{"compound": "Ti(N3)Cl3", "space_group": "Cm", "method": "r2SCAN+rVV10", "net magnetic moment [μB per formula unit]": 0.00}
{"compound": "Mg₆Cd₆Sn₁₂P₂₃I", "space_group": "P1", "method": "HSEsol", "magnetic moment per formula unit [μB]": 0.00}
{"compound": "NaGeAsO5", "space_group": "C2/c", "method": "DFT-r2SCAN", "net moment per formula unit [μB]": 0.00}
{"compound": "ScBi2FeO6", "space_group": "R3", "method": "DFT-HSE06", "remark": "another spin order may be lower", "total spin moment [μB/formula unit]": 5.0}
{"compound": "Ti(SeO3)2", "space_group": "P-3", "method": "r2SCAN+D4", "total magnetic moment [μB/formula unit]": 0.00}
{"compound": "Ca₂BiCrO₆", "space_group": "P2₁/c", "method": "r2SCAN+U", "magnetic moment [μB/formula unit]": 0.00}
{"compound": "In₇AlP₈", "space_group": "F-43m", "method": "r2SCAN+rVV10", "magnetic moment [μB per formula unit]": 0.00}
{"compound": "Pt₂NiCu₃", "space_group": "P-3m1", "method": "DFT-PBEsol", "remark": "another spin order may be lower", "total magnetic moment per formula unit [μB]": 0.86}